Calculated properties

formula; symmetry; theory; remark; result
YAl₄; Imma, No. 74; r2SCAN; -; "shear modulus 57.8 GPa; Young's modulus 140 GPa; Poisson ratio 0.21; density 3.47 g/cm³; hydrostatic bulk modulus 80.8 GPa; universal anisotropy index 0.13"
(110)-oriented antiperovskite Ti₃TlN surface; -; r2SCAN; -; surface energy 1.85 J/m2
CdMg₂Se₃; Immm, No. 71; PBEsol; -; lowest optical phonon at the zone centre (negative if imaginary) 70.85 cm⁻¹
IGZO glass (In:Zn:Ga = 60:27:13); -; r2SCAN+rVV10; a learned potential made the glass; "harmonic heat capacity (100 K) 0.184 J/(g K); harmonic heat capacity (150 K) 0.264 J/(g K); harmonic heat capacity (200 K) 0.324 J/(g K); harmonic heat capacity (250 K) 0.368 J/(g K); harmonic heat capacity (300 K) 0.399 J/(g K); harmonic heat capacity (400 K) 0.437 J/(g K)"